Computed values

Rb2CuInCl6 (Cmcm) by r2SCAN+rVV10 => density 3.67 g/cm³, energy above competing phases 31 meV/atom, cohesive energy 3.29 eV/atom
Ac2MnPdO6 (R-3) by r2SCAN+U => density 9.04 g/cm³
orthorhombic As1 Cr1 O4 (#65) by r2SCAN meta-GGA => density 5.57 g/cm³, cohesive energy 4.73 eV/atom
monoclinic thallium gold sulfide (TlAuS2) (#12) by r2SCAN meta-GGA => density 6.98 g/cm³, energy above competing phases 53 meV/atom, cohesive energy 3.04 eV/atom
orthorhombic As3 Ge5 K1 P4 (#26) by r2SCAN+rVV10 => density 3.51 g/cm³, cohesive energy 3.57 eV/atom
monoclinic F4 H4 N1 P1 (#12) by r2SCAN+D4 => density 1.72 g/cm³
rhombohedral intermetallic Li9Hg (#166) by DFT (PBEsol) => density 2.36 g/cm³, states at Fermi level 0.50 per eV per atom
orthorhombic sodium arsenide (NaAs) (#19) by r2SCAN meta-GGA => density 3.37 g/cm³, energy above competing phases -23 meV/atom, cohesive energy 2.49 eV/atom
tetragonal titanium tantalum nitride (Ti3Ta2N6) (#119) by r2SCAN meta-GGA => density 8.93 g/cm³, cohesive energy 6.93 eV/atom, states at Fermi level 0.21 per eV per atom
monoclinic sodium iron oxide (Na2FeO3) (#5) by r2SCAN meta-GGA => density 3.93 g/cm³, cohesive energy 4.21 eV/atom
hexagonal intermetallic LiTcRu2Rh2 (#187) by r2SCAN meta-GGA => density 10.40 g/cm³, cohesive energy 5.27 eV/atom, states at Fermi level 0.90 per eV per atom
rhombohedral sodium niobium oxide (NaNbO3) (#155) by r2SCAN meta-GGA => density 4.31 g/cm³, energy above competing phases 135 meV/atom, cohesive energy 5.81 eV/atom; vs experimental value: NaNbO3 (natroniobite): density = 4.4 g/cm³ (natural mineral)
monoclinic B1 Na1 O2 (#14) by r2SCAN+rVV10 => density 2.71 g/cm³, energy above competing phases 38 meV/atom, cohesive energy 5.71 eV/atom; vs experimental value: B1 Na1 O2 (R-3c): density = 2.5 g/cm³
triclinic magnesium zirconium oxide (Mg2Zr5O12) (#1) by r2SCAN meta-GGA => density 5.26 g/cm³, energy above competing phases 32 meV/atom, cohesive energy 7.02 eV/atom
orthorhombic intermetallic NaCaBi (#62) by r2SCAN meta-GGA => density 4.56 g/cm³, energy above competing phases 34 meV/atom, cohesive energy 2.62 eV/atom
monoclinic Cs3 H3 S2 (#5) by r2SCAN+rVV10 => density 3.61 g/cm³, energy above competing phases 68 meV/atom, cohesive energy 2.71 eV/atom